Simulation summary

## KPF6 [P-3m1]
r²SCAN+rVV10 results
magnetic moment: 0.00 μB/formula unit

## Li2ZrO3 [Cmcm]
r²SCAN results
magnetic moment: 0.00 μB/formula unit

## Fe2PdNi [I4/mmm]
HSEsol results
magnetic moment: 7.31 μB/formula unit

## LiScTiRuO6 [P21]
PBEsol results
remark: another spin order may be lower
magnetic moment: 2.00 μB/formula unit

## LaMnSiF [P4/nmm]
r²SCAN+rVV10 results
magnetic moment: 0.00 μB/formula unit

## PbCu4Au3O12 [Cmmm]
r²SCAN results
magnetic moment: 0.00 μB/formula unit

## Bi3SeS3 [P21/m]
r²SCAN+rVV10 results
magnetic moment: 0.00 μB/formula unit

## Zr6RhBi2 [P-62m]
r²SCAN results
magnetic moment: 0.00 μB/formula unit

## Ni5Ga2Te4 [P-3m1]
r²SCAN+rVV10 results
magnetic moment: 0.00 μB/formula unit

## BaPd2Ge2 [I4/mmm]
r²SCAN results
magnetic moment: 0.00 μB/formula unit

## Ni6InSb [I4/mmm]
r²SCAN results
magnetic moment: 0.93 μB/formula unit

## BaSrLaRuO6 [R3]
SCAN0 results
remark: not the ground state
magnetic moment: 3.0 μB/formula unit

## LiNiAsO4 [I-4]
PBE results
remark: another spin order may be lower
magnetic moment: 2.00 μB/formula unit

## Al2MnNi [P4/mmm]
PW91 results
magnetic moment: 2.14 μB/formula unit

## Zn2BeMoN4 [Pna21]
r²SCAN+rVV10 results
magnetic moment: 0.00 μB/formula unit

## VNi [Pm-3m]
LDA results
remark: another spin order may be lower
magnetic moment: 0.79 μB/formula unit

## VMoF6 [I4/mmm]
HSE06 results
remark: doubtful; another spin order may be lower
magnetic moment: 1.00 μB/formula unit

## KCuUS3 [Cmcm]
r²SCAN results
magnetic moment: 2.00 μB/formula unit

## Sr2La2CoW2O12 [R-3m]
PBEsol results
magnetic moment: 3.00 μB/formula unit

## NdFeTe3 [C2/m]
r²SCAN+rVV10 results
remark: 4f moments left out
magnetic moment: 0.00 μB/formula unit

## BrCl [P1]
r²SCAN+rVV10 results
magnetic moment: 0.00 μB/formula unit

## NaAl7O2N6 [P2/m]
r²SCAN results
magnetic moment: 0.00 μB/formula unit

## LaIr2Ge2 [P4/nmm]
r²SCAN results
magnetic moment: 0.00 μB/formula unit

## Cs3MoF8 [I-42m]
r²SCAN+U results
magnetic moment: 1.00 μB/formula unit